crystal; method; remark; result
Ba2ZnSb2(010) on CdAs2O6(10-12), fit 2; r2SCAN+rVV10 with HSE06 band edges; -; "VBM of Ba2ZnSb2 relative to CdAs2O6 3.71 eV; CBM of Ba2ZnSb2 relative to CdAs2O6 0.104 eV"
Cmcm Sr2Ta2O7(010) on F-43m TiCoSb(110); r2SCAN+rVV10 with HSE06 band edges; -; "VBM of Sr2Ta2O7 relative to TiCoSb -3.52 eV; CBM of Sr2Ta2O7 relative to TiCoSb -0.56 eV"
RbAu(110) on KSmS2(10-14); r2SCAN+rVV10 with HSE06 band edges; 4f levels left out; "VBM of RbAu relative to KSmS2 1.64 eV; CBM of RbAu relative to KSmS2 -1.27 eV"
BaWO4(001) on Ba2SnO4(001); r2SCAN+rVV10 with HSE06 band edges; -; "VBM of BaWO4 relative to Ba2SnO4 -1.82 eV; CBM of BaWO4 relative to Ba2SnO4 -0.03 eV"
Ge(111) on CaZn2As2(0001); r2SCAN+rVV10 with HSE06 band edges; -; "VBM of Ge relative to CaZn2As2 0.05 eV; CBM of Ge relative to CaZn2As2 -0.50 eV"
F-43m ZnS(110) on Pnma MoO3(100); r2SCAN+rVV10 with HSE06 band edges; -; "VBM of ZnS relative to MoO3 2.64 eV; CBM of ZnS relative to MoO3 2.84 eV"
Fm-3m LiBr(100) on Fm-3m BaS(100); r2SCAN+rVV10 with HSE06 band edges; -; "VBM of LiBr relative to BaS -0.710 eV; CBM of LiBr relative to BaS 2.36 eV"
In4Sn3O12(001) on Cu2SiS3(010); r2SCAN+rVV10 with HSE06 band edges; -; "VBM of In4Sn3O12 relative to Cu2SiS3 -2.42 eV; CBM of In4Sn3O12 relative to Cu2SiS3 -2.14 eV"
Li2S(110) on SrBi2Ta2O9(100); r2SCAN+rVV10 with HSE06 band edges; -; "VBM of Li2S relative to SrBi2Ta2O9 0.780 eV; CBM of Li2S relative to SrBi2Ta2O9 1.37 eV"
cubic GaN(110) on Sb2S3(100); r2SCAN+rVV10 with HSE06 band edges; -; "VBM of GaN relative to Sb2S3 -0.61 eV; CBM of GaN relative to Sb2S3 0.61 eV"
MgO2H2(0001) on SrF2(111); r2SCAN+rVV10 with HSE06 band edges; -; "VBM of MgO2H2 relative to SrF2 3.26 eV; CBM of MgO2H2 relative to SrF2 0.738 eV"
MgTiO3(0001) on Ge2Sb2Te5(0001); r2SCAN+rVV10 with HSE06 band edges; -; "VBM of MgTiO3 relative to Ge2Sb2Te5 -2.16 eV; CBM of MgTiO3 relative to Ge2Sb2Te5 2.77 eV"